Calculated properties

Ba7Fe7F34 (C2/m) by r²SCAN+U -> magnetic moment per formula unit 6.00 μB
FeNiB2 (Amm2) by DFT (PBE) (remark: other calculations of this phase find no net moment) -> total magnetic moment per formula unit 1.12 μB
PbMnGeO5 (Pbam) by r²SCAN+U -> total spin moment 0.00 μB per formula unit
Mn6Ge11O28 (P-1) by r²SCAN+U (remark: the magnetic order is undecided) -> total magnetic moment 10.00 μB per formula unit
CsRh40Te8 (P4/mmm) by r²SCAN+rVV10 -> magnetic moment 0.00 μB per formula unit
Re2CoGaGe4 (Pnn2) by DFT (PBEsol) -> net moment per formula unit 0.00 μB
Rb2Ba6Pd (P-3m1) by optB86b-vdW -> magnetic moment 0.00 μB/formula unit
Sr2Pt3 (Cmce) by r2SCAN meta-GGA -> total spin moment 0.00 μB/formula unit
AgBS2 (I-42d) by r2SCAN meta-GGA -> total magnetic moment per formula unit 0.00 μB
Fe3Cu3Se4 (Cm) by DFT (PBEsol) (remark: another spin order may be lower) -> total spin moment 6.15 μB/formula unit
Cu4TaO4 (C2221) by r2SCAN meta-GGA -> net magnetic moment 0.00 μB/formula unit
Fe2Mo2O5F3 (Amm2) by r²SCAN+U -> total magnetic moment 0.00 μB per formula unit
L12 Ni3Fe by DFT (PBE) -> magnetic moment 4.77 μB per formula unit
Cs2KMnO4 (Cmc21) by r²SCAN+U (remark: the magnetic order is undecided) -> magnetic moment per formula unit 0.00 μB
Pt5Si4 (P21/m) by r2SCAN meta-GGA -> magnetic moment per formula unit 0.00 μB
Mn3FePt5Ga (P4/nmm) by r2SCAN meta-GGA -> magnetic moment 0.00 μB/formula unit